Calculated properties

TlFeBr$_4$ [I4$_1$/amd, No. 141]
functional: r2SCAN+U+rVV10
magnitude of the Fe spin magnetic moment with spin-orbit coupling: 3.87 Bohr magnetons